Simulation summary

We ran r²SCAN on C14 Laves phase BaMg2 and found that its root mean square Fermi speed is 0.41 ×10⁶ m/s, its states of both spins at Fermi level is 0.72 per eV per atom, its electron phonon coupling lambda is 0.41, its transport electron phonon coupling is 0.42, its phonon energy below which half of the transport coupling lies is 8.5 meV and its phonon energy below which half of the resistivity at 77 K lies is 7.5 meV.
We ran r²SCAN on ThOS (P4/nmm) and found that its electrons per atom (filled shells, S 3p) is 4.6 and its band centre from the valence band top (filled shells, S 3p) is -1.83 eV.
We ran r²SCAN+D3 on Ga1 K1 Se4 Sn1 (I222) and found that its lattice constant a is 6.433 Å, its lattice constant b is 8.133 Å and its lattice constant c is 8.136 Å.
We ran r²SCAN+rVV10 shifted to the HSE06 gap on AgTlAt2 (I4/mcm) and found that its refractive index at 589 nm (across c) is 3.09 and its refractive index at 589 nm (along c) is 3.14.
When As1 In4 P3 (I-42m) (temperature: 300) is calculated with Boltzmann equation in r²SCAN+rVV10, the mean lattice thermal conductivity in r2SCAN with dispersion forces at 300 K is 39.9 W/(m K), the lattice thermal conductivity in its worst direction at 300 K by the Boltzmann equation in r2SCAN is 39.28 W/(m K), the ratio of the best direction's lattice thermal conductivity to the worst's at 300 K by the Boltzmann equation in r2SCAN is 1.03, the mean width of the phonons, as a share of their frequency, at 300 K by the Boltzmann equation in r2SCAN is 0.62 % and the share of the lattice thermal conductivity that is tunnelling between modes at 300 K by the Boltzmann equation in r2SCAN is 0.31 %.
We ran r²SCAN+rVV10 on Cu1 Pd2 Te6 (P-31m) (remark: metallic, and in good metals electrons carry most of the heat) and found that its bulk over shear modulus is 2.64, its longitudinal sound speed is 3.56 km/s, its transverse sound speed is 1.78 km/s, its mean sound speed is 2.00 km/s, its Debye temperature is 206 K and its minimum lattice thermal conductivity is 0.48 W/(m K).
When S4 Te2 Ti2 V1 (P3m1) (in the unit cell of W2VS4Te2) is calculated with r²SCAN+D3(BJ), the density of states within about 0.2 eV of the Fermi level is 0.428 states/eV per atom, the spin polarisation near the Fermi level is -23.54 % and the largest spin moment on one atom is 0.974 μB.
We ran r²SCAN on La5Gd3O12 (P1) and found that its elastic constant (C24) is -0.1 GPa, its elastic constant (C25) is 0.3 GPa, its elastic constant (C26) is -8.4 GPa, its elastic constant (C34) is 1.2 GPa, its elastic constant (C35) is 1.1 GPa and its elastic constant (C36) is 8.3 GPa.
When Na1 Se4 Te1 Tl1 (Cm) is calculated with r²SCAN (remark: doubtful), the mean electronic relative permittivity is 10.76 and the long-wavelength refractive index (mean over directions) is 3.280.
When Hf (hafnium metal) (P6_3/mmc) is calculated with PBEsol with spin–orbit coupling, the resistivity rise at 300 K is 0.34 % per K, the resistivity at 77 K is 10 μΩ cm, the resistivity of 8nm wire along best of three axes at 300 K is 51 μΩ cm, the current weighted mean free path at 300 K is 1.9 nm, the Drude lifetime at 300 K is 4.5 fs and the electronic thermal conductivity by Wiedemann Franz at 300 K is 15 W/(m K).
We ran GGA-PBEsol on F1 Mg2 N1 (R-3m) and found that its elastic constant C33 is 162.4 GPa, its elastic constant C44 is 16.77 GPa, its Poisson's ratio (Hill average) is 0.354, its longitudinal speed of sound in a polycrystal is 6.835 km/s, its transverse speed of sound in a polycrystal is 3.250 km/s and its elastic Debye temperature is 488.7 K.
When S1 Se1 Te2 W2 (P1) is calculated with SOGGA, the hole mass (harmonic mean over directions) is 1.182 m_e.